At the r²SCAN with spin–orbit coupling level, In2SiS3 [P-1] shows an intrinsic carrier concentration at 900 K of 1.6e+16 per cm³.